[PBEsol+DMFT] CoMn8 [I4/mmm] (remark: not the ground state): Sommerfeld coefficient γ = 63.486 mJ/(mol K²)
[PBEsol+DMFT] B2 ruthenium aluminide (RuAl): Sommerfeld coefficient γ = 4.536 mJ/(mol K²)
[PBEsol+DMFT] HfCrN [P4/nmm], (100) face, film thickness 6.2 Å: Sommerfeld coefficient γ = 9.285 mJ/(mol K²)
[PBEsol+DMFT] CaNiS2 [Cmcm]: Sommerfeld coefficient γ = 5.132 mJ/(mol K²)